Calculated properties

According to r2SCAN+U, Mn3Cr2VP6O24 (#1) has a distance to the convex hull of 90 meV per atom and a mass per unit volume of 3.49 g/cm3.
At the r2SCAN+D3(BJ) level, ordered WS1.5Se0.5 (#160) (R3m order with 20% unlike pairs) shows a calculated bandgap energy of 0.4 eV.